formula	space group	functional	result
Al3Ga3P5As	No. 156	GGA-PBEsol	unit cell volume (12 atoms) 248.2 Å³
Ac4Si3	No. 220	r2SCAN+rVV10	unit cell volume (Z = 4) 912.0 Å³
ReCoGe	P-62m	GGA-PBEsol	unit cell volume 114.5 Å³; number of atoms in the cell 9
PbSn2S2Se	No. 63	GGA-PBE	unit cell volume (Z = 4) 637.5 Å³; volume per atom 26.56 Å³
NiZnCuO3	No. 5	r2SCAN+U	unit cell volume 229.7 Å³; number of formula units Z 4; volume per atom 9.570 Å³
SnZnAgCuSe4	No. 82	GGA-PBEsol	unit cell volume 385.6 Å³; number of formula units Z 2
Rh5Ba2Si4	No. 69	r²SCAN	unit cell volume (44 atoms) 829.0 Å³
La5Ge3	No. 193	HSE06+D3	unit cell volume 461.3 Å³; number of formula units Z 2
ZnSiO3	R3c	vdW-DF	unit cell volume (hexagonal axes, 30 atoms) 266.4 Å³; volume per atom 8.881 Å³
Pt2CsSe3	No. 166	r2SCAN+rVV10	unit cell volume (hexagonal axes) 1003 Å³; number of formula units Z 6
VBa4N4	No. 2	r²SCAN	unit cell volume 410.8 Å³; number of atoms in the cell 18
Zr3Ti3P2S4	P3m1	r²SCAN	unit cell volume 201.2 Å³; number of formula units Z 1; volume per atom 16.77 Å³
niobium monoarsenide	No. 109	GGA-PBEsol	unit cell volume 137.2 Å³; number of formula units Z 4; volume per atom 17.14 Å³
Mg2CoB2O6	Pnnm	PBE+U	unit cell volume 211.4 Å³; number of formula units Z 2; volume per atom 9.610 Å³
PtCu2Zn	P4/mmm	r²SCAN	unit cell volume (4 atoms) 51.48 Å³; volume per atom 12.87 Å³
NiYP2	No. 119	r²SCAN	unit cell volume 132.6 Å³; number of formula units Z 2